Calculated properties

Formula, Symmetry, Theory, Result
Ti2InC, "R3m, No. 160", DFT (PBEsol), "cell volume (hexagonal axes, 12 atoms) 176.2 Å³"
zinc silicon nitride, "P3m1, No. 156", r2SCAN meta-GGA, cell volume 41.91 Å³; number of atoms in the cell 4; volume per atom 10.48 Å³
BaSr3N2Br2, "R-3m, No. 166", r2SCAN meta-GGA, cell volume (hexagonal axes) 1244 Å³; number of formula units Z 6
Sc2CrH6, Fm-3m, HSE06 hybrid DFT, cell volume 275.7 Å³; number of atoms in the cell 36; volume per atom 7.658 Å³
LiCo2BO4, I-42m, r2SCAN meta-GGA, cell volume (Z = 2) 150.6 Å³; volume per atom 9.410 Å³
BaHfSi3O9, "P-6c2, No. 188", DFT (PBEsol), cell volume 395.1 Å³; number of atoms in the cell 28
MnIr2, "Cm, No. 8", r2SCAN meta-GGA, cell volume (12 atoms) 168.1 Å³
Sc2Pt3Al, "R-3m, No. 166", rMS-RPBEl, "cell volume (hexagonal axes, Z = 3) 304.9 Å³"
In2GaAlSb4, P-4m2, r2SCAN meta-GGA, cell volume (8 atoms) 256.7 Å³
ordered CuZn0.5Cd0.5GaS3, "P1, No. 1", r2SCAN+D4, cell volume (12 atoms) 234.5 Å³
LaPdGeN, "P4/nmm, No. 129", PET-OMat-S (machine-learned potential), cell volume 142.2 Å³; number of atoms in the cell 8; volume per atom 17.78 Å³
ordered ZnGe0.5Si0.5N2, "Pc, No. 7", PW91, cell volume (16 atoms) 179.2 Å³
rutile HfO2, P42/mnm, WC, cell volume 74.51 Å³; number of formula units Z 2; volume per atom 12.42 Å³
AuGaS2, "Cc, No. 9", r2SCAN meta-GGA, cell volume 350.7 Å³; number of formula units Z 4
La3NiAl2O9, "P321, No. 150", r2SCAN+U, cell volume (Z = 2) 332.1 Å³
In2Al2AsBi3, P-4m2, TM, cell volume (8 atoms) 254.9 Å³